Crystal & Symmetry & Method & Result \\
\hline
Cu2InScO4 & P-3m1 & GGA-PBEsol & volume of the unit cell (8 atoms) 106.3 Å³ \\
Sr2VAl3O8 & P21 & PBE+U & volume of the conventional unit cell 411.6 Å³; number of atoms in the cell 28 \\
Na2Sr2PbO5 & C2/m & r²SCAN & volume of the conventional unit cell 600.8 Å³; number of atoms in the cell 40 \\
Fe2SbTe & P-6m2 & MACE-MPA-0 (machine-learned potential) & unit cell volume 70.67 Å³; number of atoms in the cell 4 \\
Gd2LuCoS6 & P21/c & r²SCAN & volume of the conventional unit cell (Z = 2) 404.6 Å³; volume per atom 20.23 Å³ \\
Ca3MgC6 & Pm & r²SCAN & unit cell volume (10 atoms) 157.5 Å³ \\
ZnAs2 (zinc diarsenide) & I4122 & r²SCAN & cell volume V (12 atoms) 257.5 Å³ \\
Sr3SSe2 & Immm & WC & cell volume 346.0 Å³; number of atoms in the cell 12; volume per atom 28.84 Å³ \\
ZnNiP2S6 & P21 & r2SCAN+rVV10 & unit cell volume 383.0 Å³; number of atoms in the cell 20; volume per atom 19.15 Å³ \\
rhombohedral germanium selenide & - & r2SCAN+rVV10 & unit cell volume (hexagonal axes) 137.6 Å³; number of formula units Z 3 \\
Hf5ZrCo2 & Cm & GGA-PBEsol & cell volume V 296.8 Å³; number of atoms in the cell 16 \\
Sn2BiAsSe5 & Cmc21 & GGA-PBEsol & cell volume (36 atoms) 978.0 Å³ \\
Sc3Ga4Al7 & P4/mmm & r²SCAN & unit-cell volume 244.2 Å³; number of atoms in the cell 14; volume per atom 17.44 Å³ \\
MgHf2Co3 & P4/mmm & r²SCAN & cell volume V 92.40 Å³; number of atoms in the cell 6 \\
La2PtAg3 & Pmm2 & BEEF-vdW & volume of the conventional unit cell 151.0 Å³; number of formula units Z 1 \\
Ba2ZnV2O8 & P21/c & r2SCANh & unit cell volume (52 atoms) 787.8 Å³; volume per atom 15.15 Å³ \\